| compound | space group | system | method | result |
|---|---|---|---|---|
| ordered Pt5Sn0.5Ge0.5 | P-1, No. 2 | - | hybrid DFT (HSE06) | density of states N(E) averaged over approximately E_F ± 0.4 eV 0.463 states/eV per atom; mixing energy relative to Pt5Ge and Pt5Sn in the C2/m structure 11.59 meV atom⁻¹ |
| IrNi3CuAl5 | P4mm, No. 99 | - | HSE12s | density of states N(E) averaged over approximately E_F ± 0.4 eV 0.237 states/eV per atom |
| Al2PAs | P-6m2 | Ge substituting for As, 1 in 9 | hybrid DFT (HSE06) | density of states N(E) averaged over approximately E_F ± 0.4 eV 0.148 states/eV per atom |
| BaNbNiAs2 | I-4m2, No. 119 | substitutional P impurity at the As site, substitution level 1/10 | BLYP | density of states N(E) averaged over approximately E_F ± 0.4 eV 0.703 states/eV per atom |
| Co2Ni2PdSi10 | Imm2, No. 44 | - | vdW-DF-cx | density of states N(E) averaged over approximately E_F ± 0.4 eV 0.197 states/eV per atom |
| Ga2AlN2P | P6_3mc, No. 186 | uniaxial strain ∥ [1-100]: -1.5% | r²SCAN+rVV10 | density of states N(E) averaged over approximately E_F ± 0.4 eV 0.053 states/eV per atom; total energy per atom referenced to zero strain 1.915 meV atom⁻¹; uniaxial stress (tension positive) -2.804 GPa |
| Nb2AlW12 | I4/m, No. 87 | shear strain of +4.5% between the [110] and [001] directions | hybrid DFT (HSE06) | density of states N(E) averaged over approximately E_F ± 0.4 eV 0.463 states/eV per atom; total energy per atom referenced to zero strain 11.25 meV atom⁻¹; shear stress σ_s 5.219 GPa |
| Ni2Pt | P-3m1, No. 164 | - | hybrid DFT (HSE06) | density of states N(E) averaged over approximately E_F ± 0.4 eV 0.476 states/eV per atom; spin polarisation near the Fermi level -44.45 %; largest atomic spin magnetic moment 1.202 μB |